BaGeF6 (space group #166) / DFT (r2SCAN) / elastic stiffness constant C33 130.8 GPa / elastic stiffness constant C44 19.18 GPa / Poisson's ratio (Hill) 0.298 / polycrystalline longitudinal sound velocity 4.510 km/s / aggregate shear-wave velocity VS 2.418 km/s / θD from the mean sound velocity 335.4 K
InGaSeTe (space group #160), isolated sheet, 2 layers / PET-OMat-S+D3(BJ) (machine-learned potential) / cleaving energy 0.33 J m-2
LaTc4Si2 (space group Cmmm) / DFT (r2SCAN) / mean atomic volume 17.2 Å^3/atom
La3NbSb5 (space group #193) / a learned potential, quasi-harmonic to first order, on a structure that the potential relaxed and DFT didn't / MLIP-predicted CLTE at room temperature, averaged over the three axes 14.5 ppm/°C / average Grüneisen parameter at room temperature from a machine-learning potential 2.06 / αV KT (300 K, ML potential) 3.06 MPa/K / linear thermal expansion coefficient along the a axis at room temperature from a machine-learning potential 12.1 ppm/°C / αb (300 K, MLIP) 12.1 ppm/°C / αc (300 K, MLIP) 19.3 ppm/°C